First-principles data

At the r²SCAN+U level, Sr2MnGe2O7 [P-421m] shows a vibrational entropy (50 K) of 31 J/(mol K), a vibrational entropy (100 K) of 92 J/(mol K), a vibrational entropy (200 K) of 202 J/(mol K), a vibrational entropy (298 K) of 287 J/(mol K), a vibrational entropy (600 K) of 467 J/(mol K) and a vibrational entropy (1000 K) of 613 J/(mol K).
At the DFT (r2SCAN) level, BaAs2O6 [C2/c] shows a vibrational entropy (50 K) of 16.2 J/(mol K), a vibrational entropy (100 K) of 51.3 J/(mol K), a vibrational entropy (200 K) of 118.8 J/(mol K), a vibrational entropy (298 K) of 177.3 J/(mol K), a vibrational entropy (600 K) of 306.0 J/(mol K) and a vibrational entropy (1000 K) of 414.0 J/(mol K).
According to DFT (r2SCAN), LiVO2(TeO3) [P212121] has a vibrational entropy (50 K) of 12.0 J/(mol K), a vibrational entropy (100 K) of 41.6 J/(mol K), a vibrational entropy (200 K) of 104.8 J/(mol K), a vibrational entropy (298 K) of 158.4 J/(mol K), a vibrational entropy (600 K) of 275.2 J/(mol K) and a vibrational entropy (1000 K) of 371.2 J/(mol K).
At the r²SCAN+rVV10 level, VF5 [Pnma] shows a vibrational entropy (50 K) of 20.4 J/(mol K), a vibrational entropy (100 K) of 50.4 J/(mol K), a vibrational entropy (200 K) of 104.4 J/(mol K), a vibrational entropy (298 K) of 146.4 J/(mol K), a vibrational entropy (600 K) of 236.4 J/(mol K) and a vibrational entropy (1000 K) of 309.0 J/(mol K).
According to r²SCAN+U, ZnNi4O5 (zinc nickel oxide) [C2/m] has a vibrational entropy (50 K) of 6 J/(mol K), a vibrational entropy (100 K) of 36 J/(mol K), a vibrational entropy (200 K) of 120 J/(mol K), a vibrational entropy (298 K) of 194 J/(mol K), a vibrational entropy (600 K) of 350 J/(mol K) and a vibrational entropy (1000 K) of 473 J/(mol K).
According to DFT (r2SCAN), Na5Tm4Si4O16F [I-4] has a vibrational entropy (50 K) of 36 J/(mol K), a vibrational entropy (100 K) of 150 J/(mol K), a vibrational entropy (200 K) of 393 J/(mol K), a vibrational entropy (298 K) of 594 J/(mol K), a vibrational entropy (600 K) of 1026 J/(mol K) and a vibrational entropy (1000 K) of 1386 J/(mol K).
At the DFT (r2SCAN) level, Zr6CoGa2 intermetallic [P-62m] shows a vibrational entropy (50 K) of 31.5 J/(mol K), a vibrational entropy (100 K) of 111.6 J/(mol K), a vibrational entropy (200 K) of 240.3 J/(mol K), a vibrational entropy (298 K) of 324.0 J/(mol K), a vibrational entropy (600 K) of 477.0 J/(mol K) and a vibrational entropy (1000 K) of 591.3 J/(mol K).
At the DFT (r2SCAN) level, α-silver vanadium trioxide (AgVO3) shows a vibrational entropy (50 K) of 22.5 J/(mol K), a vibrational entropy (100 K) of 52.0 J/(mol K), a vibrational entropy (200 K) of 99.5 J/(mol K), a vibrational entropy (298 K) of 135.0 J/(mol K), a vibrational entropy (600 K) of 209.5 J/(mol K) and a vibrational entropy (1000 K) of 269.5 J/(mol K).